{"formula": "Pnnm RuSb2(110) on P-43m Cu3TaSe4(110)", "xc": "r2SCAN+rVV10 with HSE06 band edges", "valence-band offset (RuSb2 minus Cu3TaSe4) [eV]": 0.60, "conduction-band offset (RuSb2 minus Cu3TaSe4) [eV]": -1.27}
{"formula": "Mg6S5Te", "sg": "R3", "xc": "r2SCAN", "mh* (harmonic average over directions) [m_e]": 0.958}